Computed values

[HSEsol] karrooite (MgTi2O5): calculated largest energy gap near the Fermi level = 4.471 eV, calculated energy of the lowest unoccupied state relative to the highest occupied state = 4.471 eV; vs experimental value: band gap = 3.4 eV (pseudobrookite)
[DFT-HSE06] AlSi8As [R3m, rhombohedral]: calculated smallest direct gap = 1.92 eV, calculated E_gap with SO coupling = 1.09 eV
[DFT-r2SCAN] Zr3Ru4P4 [Immm]: EFG V_zz (Ru) = 1.44 ×10²¹ V/m², η_Q(Ru) = 1, magnitude of e²qQ/h at the Ru site = 16.0 MHz, highest NQR transition frequency for Ru = 4.23 MHz
[r2SCAN + spin-orbit coupling] CaRh2Si2 [I4/mmm, tetragonal], valence-band holes (remark: The undoped crystal's own electrons and holes change the coefficient by 10 μV/K or more up to 10²¹ per cm³ at 300 K, up to 10²¹ at 600 K and up to 10²¹ at 900 K, and the second set's often at heavier doping and lower temperature too. Those values hang on the overlap, and on giving electrons and holes the same relaxation time. HSE06 gives these bands no gap): maximum S²σ/τ at 300 K = 0.00017 ×10¹⁰ W/(m K² s), maximum S²σ/τ at 900 K = 1.2e-05 ×10¹⁰ W/(m K² s)
[r2SCAN+rVV10, for the best-conducting or the mean polarisation] Ca4InO5 [I4/m, tetragonal]: ħω at interband Im ε = 1 (best-conducting or mean polarization) = 3.89 eV, lowest plasmon excitation energy (polarization-averaged or polarized along the best-conducting direction) = 1.86 eV
[DFT-r2SCAN] TiNb3Be2B6 (11-21) [P6/mmm, hexagonal]: surface energy γ = 3.21 J/m2
[rVV10] AsP [P21/m], Pb substituting for As, 1 in 16: D(E) averaged from about 0.4 eV below to about 0.4 eV above E_F = 0.159 states/eV per atom
[DFT-r2SCAN] In7Te [Fm-3m]: volume = 28.0 Å³/atom